DFT results

Mg2Pd3In3 (R-3m) was studied in DFT-r2SCAN, where its unit cell volume (hexagonal axes) equals 480.7 Å³ and its number of formula units Z equals 3.

Within r2SCAN+rVV10, Rb3BeCl5 (Fm-3m) is found to have a volume of the unit cell (Z = 8) of 2383 Å³.

CoPd3Ni2 (Amm2) was studied in DFT-PBEsol, where its conventional cell volume equals 152.9 Å³ and its number of atoms in the cell equals 12.

Within DFT (LDA), rhombohedral Sr4HgPb2 (R-3m) is found to have a conventional cell volume (hexagonal axes) of 723.6 Å³ and a number of formula units Z of 3.

Within DFT-PBEsol, monoclinic LaScTa2Se8 (Cm) is found to have a cell volume V (Z = 2) of 645.5 Å³.

tetragonal NpGa3 (P4/mmm) was studied in BEEF-vdW (remark: not the ground state), where its unit cell volume equals 80.16 Å³, its number of formula units Z equals 1 and its volume per atom equals 20.04 Å³.

Within DFT-PBEsol, GeCO2Cl (C2/m) is found to have a unit cell volume of 343.2 Å³ and a number of atoms in the cell of 20.

SrMg5Ge3 (Pnma) was studied in DFT-r2SCAN, where its unit cell volume equals 792.0 Å³ and its number of formula units Z equals 4.

rock salt hafnium carbide (Fm-3m) was studied in DFT-PBEsol, where its unit cell volume equals 98.50 Å³ and its number of atoms in the cell equals 8.

Within DFT-PBEsol, tetragonal SrNi2GaSi (P4/nmm) is found to have a unit cell volume (10 atoms) of 164.3 Å³.

orthorhombic Ta3MoC4 (Pmmm) was studied in DFT-HSE06, where its volume of the conventional unit cell (8 atoms) equals 86.37 Å³.

Within r2SCAN+rVV10, ZrSe2IBr (P-1) is found to have a unit cell volume (Z = 2) of 299.5 Å³.

K2BeSnSb2 (P-6m2) was studied in DFT-r2SCAN, where its cell volume V equals 384.6 Å³ and its number of formula units Z equals 2.

Within DFT-r2SCAN, hexagonal Re3Ru5 (P-6m2) is found to have a cell volume V (8 atoms) of 111.5 Å³.

Within DFT-r2SCAN, tetragonal KGaTe2 (I4/mcm) is found to have a volume of the unit cell (16 atoms) of 521.6 Å³ and a volume per atom of 32.60 Å³.

Within r2SCAN+U, CsFeSiO4 (Pna21) is found to have a volume of the conventional unit cell of 486.6 Å³, a number of atoms in the cell of 28 and a volume per atom of 17.38 Å³.

Within DFT-r2SCAN, cubic LaYZnGa (F-43m) is found to have a cell volume V (Z = 4) of 396.5 Å³.

Within HSE12s, tetragonal AgTl2AsTe2 (I-4m2) is found to have a unit cell volume of 402.1 Å³ and a number of atoms in the cell of 12.

Within PET-OMAD-S (machine-learned potential), hexagonal ScPd6PbGe (P-6) is found to have a unit cell volume (Z = 1) of 145.2 Å³.

monoclinic AlGa2BSb3As (Pm) was studied in DFT-PBEsol, where its volume of the unit cell equals 193.5 Å³ and its number of atoms in the cell equals 8.

cubic Ag3CuF6 (Fm-3m) was studied in DFT-r2SCAN, where its conventional cell volume equals 556.0 Å³ and its number of formula units Z equals 4.

Within rMS-RPBEl, cubic LiTiRhPb (F-43m) is found to have a cell volume V (Z = 4) of 258.8 Å³ and a volume per atom of 16.17 Å³.

B5N2As3 (Imm2) was studied in GFN1-xTB (tight binding), where its unit cell volume (20 atoms) equals 200.8 Å³ and its volume per atom equals 10.04 Å³.

Within r2SCAN+rVV10, tetragonal SrCa4Te5 (I4/mmm) is found to have a unit cell volume of 661.0 Å³ and a number of formula units Z of 2.

Within rigid-ion Morse (force field), monoclinic SrCa3Sn2O8 (Pm) is found to have a unit cell volume (14 atoms) of 190.8 Å³ and a volume per atom of 13.63 Å³.

tetragonal CdCaO2 (P-4m2) was studied in DFT-PBEsol, where its unit cell volume (Z = 1) equals 66.61 Å³.

Within r2SCAN+rVV10, hexagonal Cs3OI (P63/mmc) is found to have a conventional cell volume (10 atoms) of 389.0 Å³.

Within mBEEF, CaO2 (C2/c) is found to have a volume of the conventional unit cell (Z = 4) of 155.0 Å³.

monoclinic K2PbGe2Te4 (C2/m) was studied in DFT-r2SCAN, where its volume of the unit cell (Z = 2) equals 606.1 Å³.

α-cadmium phosphide was studied in DFT-r2SCAN, where its unit cell volume (40 atoms) equals 953.2 Å³.

Within DFT-r2SCAN, CdAuS2 (P-1) is found to have a cell volume V of 177.5 Å³ and a number of formula units Z of 2.

K2NiF4-type Ca2SiO4 (I4/mmm) was studied in rev-vdW-DF2, where its unit cell volume (14 atoms) equals 149.0 Å³.